Compound  Space group  System  Theory  Remark  Result
tetragonal ordered Mg0.8Cd0.2S  I-4m2  hole carriers  r2SCAN + SOC  -  Seebeck coefficient at 600 K (doping 1e+18 per cm³) 738 μV/K; Seebeck coefficient at 600 K (doping 1e+19 per cm³) 540 μV/K; Seebeck coefficient at 600 K (doping 1e+20 per cm³) 342 μV/K; Seebeck coefficient at 600 K (doping 1e+21 per cm³) 146 μV/K
triclinic Cu4Mo5O17  P-1  conduction-band electrons  r2SCAN + SOC  The undoped crystal's own electrons and holes change the coefficient by 10 μV/K or more up to 10¹⁸ per cm³ at 600 K and up to 10¹⁹ at 900 K, and the second set's often at heavier doping and lower temperature too. Those values hang on the gap, and on giving electrons and holes the same relaxation time. r2SCAN usually makes a gap too narrow. HSE06 gives these bands a gap of 1.66 eV; The electrons are so heavy that they may hop rather than move in bands, which the calculation assumes  Seebeck coefficient at 600 K (doping 1e+18 per cm³) -666 μV/K; Seebeck coefficient at 600 K (doping 1e+19 per cm³) -535 μV/K; Seebeck coefficient at 600 K (doping 1e+20 per cm³) -338 μV/K; Seebeck coefficient at 600 K (doping 1e+21 per cm³) -146 μV/K
CuPt-ordered InAs0.5P0.5  R3m  hole carriers  HSE06 + SOC  -  Seebeck coefficient at 600 K (doping 1e+18 per cm³) 540 μV/K; Seebeck coefficient at 600 K (doping 1e+19 per cm³) 348 μV/K; Seebeck coefficient at 600 K (doping 1e+20 per cm³) 184 μV/K; Seebeck coefficient at 600 K (doping 1e+21 per cm³) 76 μV/K
monoclinic silver isocyanate  P21/m  hole carriers  HSE06 + SOC  -  Seebeck coefficient at 600 K (doping 1e+18 per cm³) 723 μV/K; Seebeck coefficient at 600 K (doping 1e+19 per cm³) 525 μV/K; Seebeck coefficient at 600 K (doping 1e+20 per cm³) 328 μV/K; Seebeck coefficient at 600 K (doping 1e+21 per cm³) 143 μV/K
monoclinic AgInTeS  Cc  hole carriers  r2SCAN + SOC  The undoped crystal's own electrons and holes change the coefficient by 10 μV/K or more up to 10¹⁹ per cm³ at 900 K, and the second set's often at heavier doping and lower temperature too. Those values, of which some even have their sign reversed, hang on the gap, and on giving electrons and holes the same relaxation time. r2SCAN usually makes a gap too narrow. HSE06 gives these bands a gap of 1.09 eV  Seebeck coefficient at 600 K (doping 1e+18 per cm³) 582 μV/K; Seebeck coefficient at 600 K (doping 1e+19 per cm³) 396 μV/K; Seebeck coefficient at 600 K (doping 1e+20 per cm³) 227 μV/K; Seebeck coefficient at 600 K (doping 1e+21 per cm³) 106 μV/K
orthorhombic LaAsS  Pnma  hole carriers  r2SCAN + SOC  The undoped crystal's own electrons and holes change the coefficient by 10 μV/K or more up to 10¹⁸ per cm³ at 300 K, up to 10¹⁹ at 600 K and up to 10²⁰ at 900 K, and the second set's often at heavier doping and lower temperature too. Those values, of which some even have their sign reversed, hang on the gap, and on giving electrons and holes the same relaxation time. r2SCAN usually makes a gap too narrow. HSE06 gives these bands a gap of 0.10 eV  Seebeck coefficient at 600 K (doping 1e+18 per cm³) -27 μV/K; Seebeck coefficient at 600 K (doping 1e+19 per cm³) 59 μV/K; Seebeck coefficient at 600 K (doping 1e+20 per cm³) 75 μV/K; Seebeck coefficient at 600 K (doping 1e+21 per cm³) 52 μV/K
orthorhombic calcium orthostannate  Pbam  conduction-band electrons  r2SCAN + SOC  -  Seebeck coefficient at 600 K (doping 1e+18 per cm³) -464 μV/K; Seebeck coefficient at 600 K (doping 1e+19 per cm³) -270 μV/K; Seebeck coefficient at 600 K (doping 1e+20 per cm³) -104 μV/K
monoclinic lithium tetrachlorogallate  P21/c  conduction-band electrons  HSE06 + SOC  -  Seebeck coefficient at 600 K (doping 1e+18 per cm³) -525 μV/K; Seebeck coefficient at 600 K (doping 1e+19 per cm³) -328 μV/K; Seebeck coefficient at 600 K (doping 1e+20 per cm³) -148 μV/K; Seebeck coefficient at 600 K (doping 1e+21 per cm³) -41 μV/K